PET-MAD-S 1.6 (machine-learned potential) gives Ba₃SiAlSn₂ (Imm2, no. 44) a conventional cell volume of 484.1 Å³ and a number of formula units Z of 2. HSE predicts that AlBO3 (P21/c) has a conventional cell volume (40 atoms) of 307.2 Å³. r²SCAN gives FeIr₃ (Pm3̄m, no. 221) a conventional cell volume (4 atoms) of 55.12 Å³. PET-OMat-S (machine-learned potential) gives Co₈AsP₃ (Pm, no. 6) a conventional cell volume of 132.8 Å³ and a number of formula units Z of 1. PET-OMat-S+D3(BJ) (machine-learned potential) predicts that CeRhAs (Pnma, no. 62) has a conventional cell volume (Z = 4) of 229.4 Å³. Stillinger-Weber (force field) predicts that Hg2SeTe (I-42m) has a conventional cell volume (32 atoms) of 986.7 Å³. GGA-PBEsol gives YNi3Si2 (P6/mmm) a conventional cell volume of 81.30 Å³ and a number of formula units Z of 1. r2SCANh predicts that FePtO2 (R-3m) has a conventional cell volume (hexagonal axes, 12 atoms) of 137.4 Å³. GGA-PBE predicts that KYbSiS₄ (P2₁, no. 4) has a conventional cell volume of 357.1 Å³ and a number of formula units Z of 2. r2SCAN+D3(BJ)-ATM predicts that RbLuO₂ (P6₃/mmc, no. 194) has a conventional cell volume (8 atoms) of 128.6 Å³. HSE gives Ti16Ge7WO48 (P222) a conventional cell volume of 1425 Å³, a number of formula units Z of 1 and a volume per atom of 19.79 Å³. HSE gives CsMgF₃ (R3̄m, no. 166) a conventional cell volume (hexagonal axes) of 740.7 Å³ and a number of formula units Z of 9. TM predicts that CaPtSi₃ (Cmmm, no. 65) has a conventional cell volume of 359.9 Å³ and a number of atoms in the cell of 20. MACE-MPA-0 (machine-learned potential) gives Ni₄InSb (Cmcm, no. 63) a conventional cell volume of 347.5 Å³ and a number of atoms in the cell of 24. r2SCAN+rVV10 predicts that RbCuS (Pnma, no. 62) has a conventional cell volume (12 atoms) of 381.4 Å³. MACE-MPA-0+D3(BJ) (machine-learned potential) predicts that In₉Ga₃Se₉Te₂S (P31m, no. 157) has a conventional cell volume (Z = 1) of 701.6 Å³. PET-OMat-S (machine-learned potential) gives PbCd3Se2Te2 (Cm) a conventional cell volume of 443.7 Å³, a number of formula units Z of 2 and a volume per atom of 27.73 Å³. GFN1-xTB (tight binding) gives SbB7N8 (Amm2) a conventional cell volume (32 atoms) of 336.3 Å³. GGA-PBEsol gives breithauptite (NiSb) (P63/mmc) a conventional cell volume of 67.37 Å³, a number of formula units Z of 2 and a volume per atom of 16.84 Å³. DFT-LDA predicts that BaCu₂Te₂ (P3̄m1, no. 164) has a conventional cell volume of 126.2 Å³ and a number of atoms in the cell of 5. GGA-PBEsol gives PtZn3 (I4/mmm) a conventional cell volume of 110.0 Å³, a number of formula units Z of 2 and a volume per atom of 13.75 Å³. r2SCAN+U predicts that Ag₂Fe₂ZrO₅ (P1, no. 1) has a conventional cell volume of 1019 Å³, a number of atoms in the cell of 80 and a volume per atom of 12.74 Å³. GGA-PBEsol predicts that Co₃Pt (P6̄m2, no. 187) has a conventional cell volume of 47.44 Å³, a number of atoms in the cell of 4 and a volume per atom of 11.86 Å³. RPBE predicts that rutile NiF₂ (remark: not the ground state) has a conventional cell volume (Z = 2) of 72.93 Å³ and a volume per atom of 12.16 Å³. r²SCAN predicts that scheelite-type YAsO₄ (I4₁/a, no. 88) has a conventional cell volume of 280.0 Å³ and a number of atoms in the cell of 24. GGA-PBEsol gives sulvanite-type Cu₃TaS₄ a conventional cell volume of 160.8 Å³ and a number of formula units Z of 1. rVV10 predicts that Sc₂S₂Te (Cm, no. 8) has a conventional cell volume of 239.7 Å³ and a number of formula units Z of 2. PET-OMat-S (machine-learned potential) gives CoNiAu₂Sn₄ (P2/m, no. 10) a conventional cell volume (Z = 1) of 159.9 Å³. HSE gives Ti₁₀Zn₈AlGa (I4/mmm, no. 139) a conventional cell volume of 619.0 Å³ and a number of atoms in the cell of 40. r2SCAN+rVV10 gives AgPbBr₃ (R3c, no. 161) a conventional cell volume (hexagonal axes, 30 atoms) of 934.5 Å³. r²SCAN gives Na₇LiS₄ (Pm, no. 6) a conventional cell volume of 241.9 Å³ and a number of formula units Z of 1. r2SCAN+rVV10 predicts that Zn₆SbIO₁₂ (R3̄, no. 148) has a conventional cell volume (hexagonal axes) of 675.6 Å³ and a number of atoms in the cell of 60.